Sn5SSe3Te (No. 160) by r2SCAN meta-GGA → cell volume V (hexagonal axes) 848.2 Å³, number of atoms in the cell 30, volume per atom 28.27 Å³
Ga2Au2Ba (No. 139) by PET-OMAD-S (machine-learned potential) → cell volume V 224.1 Å³, number of atoms in the cell 10, volume per atom 22.41 Å³
SiGe3O8 (No. 1) by DFT (PBEsol) → unit-cell volume 230.3 Å³, number of formula units Z 1
FeO (No. 119) by r²SCAN+rVV10 → cell volume V (4 atoms) 45.88 Å³, volume per atom 11.47 Å³
Bi2ScSb (No. 36) by HSE06 hybrid DFT → unit cell volume (16 atoms) 438.2 Å³, volume per atom 27.38 Å³
Be2W (No. 227) by DFT (PBE) → volume of the conventional unit cell 251.5 Å³, number of formula units Z 8, volume per atom 10.48 Å³
KAlMo2O8 (P-3m1) by r2SCAN meta-GGA → cell volume V 187.6 Å³, number of formula units Z 1
TaZnN2 (No. 123) by rMS-RPBEl → volume of the unit cell 41.42 Å³, number of formula units Z 1